| Compound | Space group | System | Theory | Remark | Result |
|---|---|---|---|---|---|
| orthorhombic Zr2AgC | Cmcm | - | r²SCAN | metallic, and in good metals electrons carry most of the heat | Pugh's ductility index (B/G) 2.29; longitudinal wave velocity 5.38 km/s; transverse sound velocity 2.82 km/s; mean sound speed 3.16 km/s; Debye temperature (Θ_D) 367 K; κ_L,min 0.93 W/m·K |
| hexagonal Zn4InGaO7 | P63/mmc | - | r²SCAN | - | wavenumber of the lowest-lying optical phonon at the Brillouin zone centre (negative if imaginary) 24.99 1/cm; mean electronic dielectric constant ε_∞ 4.152; polarization-averaged long-wavelength refractive index 2.038 |
| orthorhombic Mg2CdZnSe4 | Amm2 | - | r2SCAN+D3(BJ) | - | wavenumber of the lowest-lying optical phonon at the Brillouin zone centre (negative if imaginary) 38.23 1/cm; mean electronic dielectric constant ε_∞ 5.218; polarization-averaged long-wavelength refractive index 2.284 |
| BaCuVTe3 | Cmcm | - | r2SCAN+rVV10 | - | magnetic moment on the copper atom -0.07 μB; magnetic moment on the vanadium atom 2.26 μB |
| hexagonal Cs3V2Cl9 | P63/mmc | - | HSE06 | - | calculated smallest direct gap 2.90 eV |
| C8H12BClN4Se2Zn | P-1 | - | r2SCAN+rVV10 | - | Cl 3p orbital occupancy per atom 5.7; occupied Cl 3p band centre relative to the VBM -2.36 eV |
| tetragonal CaScHfIr2 | I-4m2 | - | r²SCAN | - | average QTAIM atomic volume of Ca 14.6 Å3; average QTAIM atomic volume of Sc 11.2 Å3; average QTAIM atomic volume of Hf 16.5 Å3; average QTAIM atomic volume of Ir 33.1 Å3 |
| Y5ScAu6 | Immm | - | r²SCAN | - | N(E_F) with SOC 0.50 per eV per atom |
| C17H18N2O | P-1 | - | r2SCAN+rVV10 | - | calculated smallest direct gap 2.23 eV |
| Rb5NdO4 | Pmmn | - | r2SCAN+rVV10 | - | formation energy -1.78 eV per atom |
| Y3Rh4Hg | R-3m | - | PBEsol | - | formation energy -0.68 eV per atom |
| hexagonal Zr4GaAsN2 | P-6m2 | - | r²SCAN | - | volume-normalized absorption cross section of a small nanosphere in water (400–700 nm) 14 μm²/μm³; volume-normalized absorption cross section of a small nanosphere in water (700–1350 nm) 5.2 μm²/μm³ |
| cubic Cr3RhN | Pm-3m | - | PBEsol+DMFT at 600 K with a fixed double counting, paramagnetic | - | DMFT gap in the paramagnetic phase 0.0 eV; ratio of the DMFT effective mass to the band mass 2.75; Sommerfeld coefficient γ per formula unit from DMFT 54.4 mJ/(mol K²); maximum DMFT instantaneous local moment √⟨m_z²⟩ 2.56 μB; DMFT long-time local moment along one axis in the paramagnetic state, maximum over sites 1.50 μB |
| rhombohedral Mg2Al6B2C5 | R-3c | - | r²SCAN | - | cell volume per atom 11.4 Å³/atom |
| tetragonal Y8InS4 | I4/m | - | r²SCAN | - | cell volume per atom 25.5 Å³/atom |
| monoclinic Rb2CaUSe4 | P2/m | - | r2SCAN+rVV10 | - | hole effective density of states (Nv) at 300 K 8.6e+19 per cm³; energy separation to the next valence band of the same spin 0.37 eV; energy distance to the opposite-spin VBM 1.17 eV |
| tetragonal Ba4MgAl | P4/mmm | lattice parameters set to Ba4MgIn values | SevenNet-0 (machine-learned potential) | - | wavenumber of the lowest-lying optical phonon at the Brillouin zone centre (negative if imaginary) 12.93 1/cm |
| Pd3Zn | Pm-3m | - | SCAN | - | cell volume per atom 14.4 Å³/atom |
| tetragonal Bi2O2Se (bismuth oxyselenide) | I4/mmm | r²SCAN-relaxed geometry | G0W0@r2SCAN, plus r2SCAN's shift by spin-orbit coupling | - | calculated energy gap 0.93 eV |
| orthorhombic ScSbS3 | Pnma | - | r2SCANh | - | cell volume per atom 22.2 Å³/atom |
| tetragonal Fr3BeCl5 | I4/mcm | - | r2SCAN+rVV10 | - | mean Bader charge on francium atoms 0.88 e; mean Bader charge on beryllium atoms 1.72 e; mean Bader charge on chlorine atoms -0.87 e |
| BaMn2SbP | Cmcm | - | r²SCAN | - | largest atomic magnetic moment 3.87 μB; μ_0M 0.00 T; energetic preference for ferromagnetism over the lowest-lying alternative ordering -405.5 meV per magnetic atom |
| orthorhombic Na2EuF6 | Amm2 | - | r²SCAN | - | mean Bader charge on sodium atoms 0.91 e; mean Bader charge on europium atoms 2.46 e; mean Bader charge on fluorine atoms -0.71 e |
| orthorhombic Ta4CuNiAl4 | Amm2 | - | r²SCAN | - | cell volume per atom 15.2 Å³/atom |